Calculated properties

Compound  Symmetry  Case  Theory  Result
SnSbO4  #65  at T = 300 K  r2SCAN  median vg of heat-carrying phonons 3.2 km/s
Nb2Pd3Se8  #55  at T = 600 K  r2SCAN  median group speed of heat-carrying modes in the direction of poorest heat conduction 1.2 km/s; median heat-carrier lifetime in the least thermally conductive direction 37 ps